- Ni2AuZn intermetallic (I4/mmm, no. 139): PBEsol+DMFT calculated band gap 0.00 eV